DFT results

At the r2SCAN+rVV10 shifted to the HSE06 gap level, RbNa₂GaI₄ (P2/m) shows an energy at which direct absorption first reaches 1 per micrometre of 3.77 eV, a calculated offset of the absorption onset above the band gap of 0.13 eV, an energy at which direct absorption first reaches 10 per micrometre of 4.11 eV, a direct-transition absorption coefficient α(589 nm) of 0.00 per μm and a theoretical maximum power conversion efficiency of a 0.5 μm thick solar cell from direct absorption of 0.4 %.
At the r2SCAN shifted to the HSE06 gap level, Mg₃TeO₆ (R3̄) shows an energy at which direct absorption first reaches 1 per micrometre of 5.55 eV, a calculated offset of the absorption onset above the band gap of 0.44 eV, an energy at which direct absorption first reaches 10 per micrometre of 6.08 eV, a direct-transition absorption coefficient α(589 nm) of 0.00 per μm and a theoretical maximum power conversion efficiency of a 0.5 μm thick solar cell from direct absorption of 0.0 %.
At the r2SCAN shifted to the HSE06 gap level, MgCdSnO₄ (Imma) shows an energy at which direct absorption first reaches 1 per micrometre of 3.33 eV, a calculated offset of the absorption onset above the band gap of 0.10 eV, an energy at which direct absorption first reaches 10 per micrometre of 4.19 eV, a direct-transition absorption coefficient α(589 nm) of 0.00 per μm and a theoretical maximum power conversion efficiency of a 0.5 μm thick solar cell from direct absorption of 2.1 %.
According to r2SCAN+U+rVV10 shifted to the HSE06 gap, RbInCrCl₆ (C2) has an energy at which direct absorption first reaches 1 per micrometre of 3.04 eV, a calculated offset of the absorption onset above the band gap of 0.02 eV, an energy at which direct absorption first reaches 10 per micrometre of 4.75 eV, a direct-transition absorption coefficient α(589 nm) of 0.00 per μm and a theoretical maximum power conversion efficiency of a 0.5 μm thick solar cell from direct absorption of 0.7 %.
At the r2SCAN+rVV10 shifted to the HSE06 gap level, Na2BaPbBr6 (R3) shows an energy at which direct absorption first reaches 1 per micrometre of 4.81 eV, a calculated offset of the absorption onset above the band gap of 0.12 eV, an energy at which direct absorption first reaches 10 per micrometre of 4.97 eV, a direct-transition absorption coefficient α(589 nm) of 0.00 per μm and a theoretical maximum power conversion efficiency of a 0.5 μm thick solar cell from direct absorption of 0.0 %.
According to r2SCAN+rVV10 shifted to the HSE06 gap, Mg(SCN)₂·4H₂O (P2₁/c) has an energy at which direct absorption first reaches 1 per micrometre of 5.81 eV, a calculated offset of the absorption onset above the band gap of 0.42 eV, an energy at which direct absorption first reaches 10 per micrometre of 6.07 eV, a direct-transition absorption coefficient α(589 nm) of 0.00 per μm and a theoretical maximum power conversion efficiency of a 0.5 μm thick solar cell from direct absorption of 0.0 %.
At the r2SCAN+rVV10 shifted to the HSE06 gap level, C₉H₁₄O₂ (P2₁) shows an energy at which direct absorption first reaches 1 per micrometre of 5.42 eV, a calculated offset of the absorption onset above the band gap of 0.17 eV, an energy at which direct absorption first reaches 10 per micrometre of 6.05 eV, a direct-transition absorption coefficient α(589 nm) of 0.00 per μm and a theoretical maximum power conversion efficiency of a 0.5 μm thick solar cell from direct absorption of 0.0 %.
According to r2SCAN+U+rVV10 shifted to the HSE06 gap, PbVBr₄ (C2/m) has an energy at which direct absorption first reaches 1 per micrometre of 3.36 eV, a calculated offset of the absorption onset above the band gap of 0.38 eV, an energy at which direct absorption first reaches 10 per micrometre of 4.66 eV, a direct-transition absorption coefficient α(589 nm) of 0.00 per μm and a theoretical maximum power conversion efficiency of a 0.5 μm thick solar cell from direct absorption of 2.3 %.